DFT results

Within DFT-r2SCAN, cubic MgPm [#221] is found to have a ħω_p (r²SCAN) of 3.43 eV, a r2SCAN resistivity of a square wire of width 8 nm at 300 K of 72.3 μΩ·cm, a ρ_ph(77 K) from Ziman's formula with r2SCAN of 12.23 μΩ·cm, a τ_Drude (300 K, r2SCAN) of 6.8 fs, a phonon-limited (1/ρ)(dρ/dT) at T = 300 K of 0.349 % per K and a r2SCAN electrical resistivity anisotropy ratio (max/min) of 1.00.